Calculated properties

We ran DFT (r2SCAN) on a TiZrHf6(10-11) slab (space group No. 187) and found that its surface energy per unit area is 2.05 J/m2.

When a dilute Sc_Cr center in cementite-type Cr3C is calculated with DFT (r2SCAN) (remark: with a chemical potential of 0.0 eV for the replaced atom), the enthalpy of solution from the pure element is 0.29 eV.